Calculated properties

Hf₈CoAu₂ [C2/m, #12] by r2SCAN -> E above hull 69 meV per atom, energy of cohesion 5.94 eV per atom, total density of states (TDOS) at EF 0.57 per eV per atom, bare electronic specific heat coefficient γ 14.9 mJ/(mol K²), density 14.08 g cm⁻³, ΔEf with SOC -0.279 eV per atom
Tl₃Np₂VS₆ [C2/m, #12] by r2SCAN -> E above hull 44 meV per atom, energy of cohesion 4.43 eV per atom, total density of states (TDOS) at EF 0.17 per eV per atom, bare electronic specific heat coefficient γ 4.8 mJ/(mol K²), density 7.27 g cm⁻³, ΔEf with SOC -1.253 eV per atom
MgPd₄Sn₂ [R-3m, #166] by r2SCAN -> E above hull 86 meV per atom, energy of cohesion 4.04 eV per atom, total density of states (TDOS) at EF 0.43 per eV per atom, bare electronic specific heat coefficient γ 7.00 mJ/(mol K²), density 9.08 g cm⁻³, ΔEf with SOC -0.514 eV per atom
CoRuGaSi [F-43m, #216] by r2SCAN -> E above hull 105 meV per atom, energy of cohesion 4.98 eV per atom, total density of states (TDOS) at EF 0.28 per eV per atom, bare electronic specific heat coefficient γ 2.64 mJ/(mol K²), density 8.89 g cm⁻³
Pd4Cu7Au [P-3m1] by r2SCAN -> E above hull 43 meV per atom, energy of cohesion 4.01 eV per atom, total density of states (TDOS) at EF 0.31 per eV per atom, bare electronic specific heat coefficient γ 8.8 mJ/(mol K²), density 11.2 g cm⁻³, ΔEf with SOC -0.085 eV per atom
Y3HfGa12 [P4/mmm] by r2SCAN -> E above hull 48 meV per atom, energy of cohesion 3.80 eV per atom, total density of states (TDOS) at EF 0.36 per eV per atom, bare electronic specific heat coefficient γ 13.6 mJ/(mol K²), density 7.18 g cm⁻³, ΔEf with SOC -0.496 eV per atom
Ba9Al4 [I4/m] by r2SCAN -> E above hull 51 meV per atom, energy of cohesion 2.63 eV per atom, total density of states (TDOS) at EF 1.22 per eV per atom, bare electronic specific heat coefficient γ 37.6 mJ/(mol K²), density 3.91 g cm⁻³
Sr₂Mg₂GeSi [P4mm, #99] by r2SCAN -> E above hull 0.0 meV per atom, energy of cohesion 3.15 eV per atom, total density of states (TDOS) at EF 0.03 per eV per atom, bare electronic specific heat coefficient γ 0.36 mJ/(mol K²), density 3.46 g cm⁻³
Sr₄Zn₂GaSi₅ [P-6m2, #187] by r2SCAN -> E above hull 42 meV per atom, energy of cohesion 3.51 eV per atom, total density of states (TDOS) at EF 0.33 per eV per atom, bare electronic specific heat coefficient γ 9.5 mJ/(mol K²), density 4.04 g cm⁻³
CuSc₄N₃ [P6₃/mmc, #194] by r2SCAN -> E above hull 99 meV per atom, energy of cohesion 5.90 eV per atom, total density of states (TDOS) at EF 0.24 per eV per atom, bare electronic specific heat coefficient γ 4.48 mJ/(mol K²), density 4.52 g cm⁻³
Sc₄BiSb₂ [I-42d, #122] by r2SCAN -> E above hull 32 meV per atom, energy of cohesion 4.28 eV per atom, total density of states (TDOS) at EF 0.34 per eV per atom, bare electronic specific heat coefficient γ 5.60 mJ/(mol K²), density 6.20 g cm⁻³, ΔEf with SOC -0.918 eV per atom
RhZnIn₂ [P6₃/mmc, #194] by r2SCAN -> E above hull 60 meV per atom, energy of cohesion 3.26 eV per atom, total density of states (TDOS) at EF 0.21 per eV per atom, bare electronic specific heat coefficient γ 2.00 mJ/(mol K²), density 9.04 g cm⁻³